We ran r²SCAN on MgGeSbAs (C2) (ordered C2 structure with 67% unlike-atom pairs) and found that its volume is 28 Å3/atom.
We ran r²SCAN and r²SCAN+rVV10 on Ba3Sc2S6 (I4/mmm) and found that its static ε$_r$ is 16.
We ran r²SCAN on La6TeO12 (R-3) and found that its average Bader volume per La atom is 19.0 Å³, its average Bader volume per Te atom is 9.1 Å³ and its average Bader volume per O atom is 15.3 Å³.
We ran r²SCAN on Ag$_5$Cu (C2/m) and found that its mean interband ε″ (800–2500 nm) is 2.1.
We ran PBEsol on HSE06 bands on hole transport in ilmenite-type ZnGeO$_3$ (R-3) (remark: The mobility isn't shown to be converged with the carriers' mesh of wavevectors; At their thermal speed the carriers would travel less than 0.5 nm between collisions, so transport in bands, which the calculation assumes, doesn't hold) and found that its a-axis drift mobility (300 K) is 2.7 cm² V⁻¹ s⁻¹ and its drift mobility along the c axis at 300 K is 5.5 cm² V⁻¹ s⁻¹.
When Ga$_2$Co$_{15}$Sm$_2$ (R-3m) is calculated with r²SCAN, the ρ × λ (worst axis) is 18.8 ×10⁻¹⁶ Ω m² and the spin polarization of the current is 60 %.
When Fe$_3$(SO$_4$)$_2$(OH)$_5$·2H$_2$O (P1) is calculated with r²SCAN+U+rVV10 shifted to the HSE06 gap, the refractive index at 589 nm in a direction 31° from the b axis is 1.78, the refractive index at 43° from [001] at a wavelength of 589 nm is 1.80 and the refractive index for 589 nm light polarised at an angle of 57° to the a-axis is 1.85.
When a (310)-oriented zircon-type VLuO$_4$ surface (I4$_1$/amd) is calculated with r²SCAN, the E$_{surf}$ is 0.8 J/m^2.
When InMg$_2$LaGe (I4mm) is calculated with r²SCAN, the electric field gradient V$_{zz}$ at La is 4.39 ×10²¹ V/m², the EFG asymmetry parameter η at the La site is 0.00, the modulus of the lanthanum nuclear quadrupole coupling e²Qq/h is 21.9 MHz, the La NQR frequency ν$_{NQR}$ (highest line) is 4.69 MHz, the electric field gradient V$_{zz}$ at Mg is -0.50 ×10²¹ V/m² and the EFG asymmetry parameter η at the Mg site is 0.33.
When a (11-20)-oriented CuAgBa$_2$ surface (R3m) (thickness t = 4.6 Å) is calculated with SG4, the WF is 2.5 eV.
We ran PBEsol on a (001)-oriented Ag$_2$TeO$_3$ surface (P2$_1$/c) (thickness t = 10.8 Å) and found that its E$_{vac}$ − E$_{VBM}$ is 4.8 eV.
We ran r²SCAN on Sn$_3$Zn$_6$Sc$_2$ (P-62m) and found that its formation energy per atom is -0.2 eV/atom.
When Ta$_2$Mn$_2$O$_7$ (C2/m) is calculated with r²SCAN+U, the vibrational free energy at 50 K is 63 meV atom⁻¹, the vibrational free energy at 100 K is 61 meV atom⁻¹, the vibrational free energy at 200 K is 49 meV atom⁻¹, the vibrational free energy at 298 K is 28 meV atom⁻¹, the vibrational free energy at 600 K is -69 meV atom⁻¹ and the vibrational free energy at 1000 K is -255 meV atom⁻¹.
We ran r²SCAN+rVV10 on Rb2NaGaCl6 (P-3m1) and found that its NN Ga–Cl separation is 2.38 Å, its NN Na–Cl separation is 2.69 Å and its NN Rb–Cl separation is 3.42 Å.
We ran r²SCAN+rVV10 with HSE06 band edges on N on O's site in C10H10Na2O8S2 (P21/c) (site 4e at 0.18 0.61 0.84, in equilibrium with the phases into which the crystal would decompose) and found that its formation energy E$_f$ of the defect with charge +1 for a Fermi level at the top of the valence band is 2.18 eV, its formation energy E$_f$ of the defect with charge 0 for a Fermi level at the top of the valence band is 2.35 eV and its formation energy E$_f$ of the defect with charge -1 for a Fermi level at the top of the valence band is 5.31 eV.
We ran HSE06 on K$_7$O$_{12}$Cl (R-3) and found that its size of the largest magnetic moment inside any oxygen atomic sphere is 0.32 μ_B.
When NiCuBa$_2$Ge$_6$ (Amm2) (external pressure of 8 GPa) is calculated with r²SCAN, the softest optical mode frequency at q = 0 (negative if unstable) is 88.40 cm^-1.
When Sc3Ru2PdSn3 (P-62m) is calculated with r²SCAN, the electric field gradient V$_{zz}$ at Sn is 16.5 ×10²¹ V/m² and the EFG asymmetry parameter η at the Sn site is 0.76.
We ran r²SCAN on Zn$_3$CuPt$_{12}$ (P4/mmm) and found that its reflectance at 450 nm is 61 %, its reflectance at 550 nm is 67 %, its reflectance at 633 nm is 68 % and its reflectance at 650 nm is 69 %.
We ran r²SCAN on melt-quenched amorphous (HfO$_2$)$_{0.51}$(TiO$_2$)$_{0.49}$ (remark: a learned potential made the glass) and found that its static dielectric constant is 26.342.
We ran r²SCAN on a (111)-oriented Ti$_5$Si$_4$ surface (P4$_1$2$_1$2) and found that its E$_{surf}$ is 2.2 J/m^2.
We ran r²SCAN+U on Fe2PaVO8 (I-4m2) and found that its electron occupation of the 3d subshell per iron atom is 5.7, its centre of gravity of the occupied Fe 3d states with respect to the top of the valence band is -5.85 eV, its electron occupation of the 6d subshell per protactinium atom is 1.5, its centre of gravity of the occupied Pa 6d states with respect to the top of the valence band is -4.13 eV, its electron occupation of the 5f subshell per protactinium atom is 1.5 and its centre of gravity of the occupied Pa 5f states with respect to the top of the valence band is -2.50 eV.
When KHg$_2$SO$_3$Cl$_3$ (Cmc2$_1$) is calculated with r²SCAN (remark: signs depend on the cell's orientation), the d$_{33}$ (SHG) is -3.51 pm/V, the d$_{31}$ (SHG) is 1.85 pm/V and the d$_{32}$ (SHG) is 0.83 pm/V.
We ran r²SCAN on a-Ni$_{61}$Si$_{39}$ (at.%) (remark: a learned potential made the glass; not converged) and found that its thermoelectric power (TEP) at 300 K is 1.5 μV K⁻¹.